DFT results

With SevenNet-l3i5 (machine-learned potential), we obtain for HfSi (Cmcm) a volume of the unit cell (Z = 4) of 136.6 Å³ and a volume per atom of 17.07 Å³. Calculations on Lu6AsS4 (Cmcm) with PBEsol yield a volume of the unit cell (44 atoms) of 875.3 Å³. Calculations on SrYAl6 (P4/nmm) with r²SCAN yield a volume of the unit cell of 348.3 Å³ and a number of atoms in the cell of 16. With r2SCAN+rVV10, we obtain for KNaAu2O4 (P-1) a volume of the unit cell of 115.4 Å³ and a number of formula units Z of 1. Calculations on Ac5NpN6 (C2/m) with r²SCAN yield a volume of the unit cell of 471.8 Å³, a number of formula units Z of 2 and a volume per atom of 19.66 Å³. Calculations on Cu3ZrSe4 (Amm2) with r²SCAN yield a volume of the unit cell (Z = 2) of 332.8 Å³. With HSE06, we obtain for MgPd2Zn (Fm-3m) a volume of the unit cell of 238.4 Å³ and a number of formula units Z of 4. With PBEsol, we obtain for CdZnHg2Se3Te (Cm) a volume of the unit cell of 453.8 Å³ and a number of formula units Z of 2. With r2SCAN+rVV10, we obtain for NaPaTe2 (R-3m) a volume of the unit cell (hexagonal axes, 12 atoms) of 375.6 Å³. With SevenNet-l3i5+D3(BJ) (machine-learned potential), we obtain for WMoS4 (P-6m2) a volume of the unit cell of 104.8 Å³ and a number of formula units Z of 1. Calculations on Ag2Bi2ZrO4Se2 (I4/mmm) with PBEsol yield a volume of the unit cell of 356.6 Å³ and a number of atoms in the cell of 22. Calculations on MgFeRhPd (F-43m) with r²SCAN yield a volume of the unit cell of 228.0 Å³ and a number of formula units Z of 4.